First-principles data

* Cu2CrS4 (I-42m): r2SCAN and r2SCAN+rVV10 static dielectric constant κ 9.6
* orthorhombic (NH<sub>4</sub>)<sub>2</sub>VOF<sub>4</sub> (Pna2<sub>1</sub>): r2SCAN+U+rVV10 and HSE06 static dielectric constant κ 7.7
* orthorhombic K<sub>3</sub>AlP<sub>2</sub> (Ibam), +2.4% (001) biaxial strain, out-of-plane dimension fixed: r²SCAN (remark: doubtful) static dielectric constant κ 10.8
* monoclinic ZrSnO<sub>4</sub> (P2/c): r²SCAN static dielectric constant κ 18.2
* monoclinic Cu<sub>2</sub>HfS<sub>3</sub> (P2<sub>1</sub>/m): r²SCAN static dielectric constant κ 16.8
* cubic Cs<sub>2</sub>NaIrCl<sub>6</sub> (Fm-3m), under uniaxial strain of +0.8% in the [110] direction: r²SCAN static dielectric constant κ 6.3
* Rb2HgTe (Fm-3m): GGA-PBEsol static dielectric constant κ 14.1
* monoclinic YScGe<sub>2</sub>O<sub>7</sub> (C2): GGA-PBEsol static dielectric constant κ 12.3
* BiSbTe3 (P21/m): r2SCAN and r2SCAN+rVV10 static dielectric constant κ 71.8
* tetragonal Ag<sub>2</sub>AlBO<sub>4</sub> (I-4): r²SCAN static dielectric constant κ 10.1
* BaGa4Sb2O12 (I4/m): r²SCAN static dielectric constant κ 13.6
* monoclinic Ba<sub>2</sub>Cu<sub>2</sub>S<sub>3</sub> (C2/m): r2SCAN and r2SCAN+rVV10 static dielectric constant κ 11.0
* Mn6Ti5Ge7O30 (P-1): r2SCAN+U, with HSE06's ε∞ static dielectric constant κ 25.8
* tetragonal Mg<sub>30</sub>ZnNiO<sub>32</sub> (P4/mmm): r2SCAN+U and HSE06 static dielectric constant κ 10.0
* orthorhombic La<sub>2</sub>(SeO<sub>3</sub>)<sub>3</sub> (Pnma): r²SCAN static dielectric constant κ 11.7
* monoclinic Cs<sub>2</sub>PbZn<sub>2</sub>Te<sub>4</sub> (C2/m): GGA-PBEsol (remark: doubtful) static dielectric constant κ 17.2
* rhombohedral MgZn<sub>2</sub>Al<sub>2</sub>O<sub>6</sub> (R3m): r²SCAN static dielectric constant κ 9.7
* tetragonal TbCrO<sub>4</sub> (I4<sub>1</sub>22): r2SCAN+U and HSE06 static dielectric constant κ 12.9
* MgZn2PBr3 (Pm), on the lattice of CdZn2PBr3: r²SCAN static dielectric constant κ 7.6
* MnIn2Se2S2 (C2): r2SCAN+rVV10 and PBEsol+U static dielectric constant κ 10.0
* orthorhombic Rb<sub>2</sub>PdAs<sub>2</sub> (Cmcm): r²SCAN (remark: doubtful) static dielectric constant κ 11.1
* orthorhombic Ti<sub>4</sub>Pt<sub>4</sub>Sn<sub>3</sub>Si (Amm2): GGA-PBEsol (remark: doubtful) static dielectric constant κ 25.2
* Cu2ZnSiTeSe3 (P1): r2SCANh static dielectric constant κ 10.0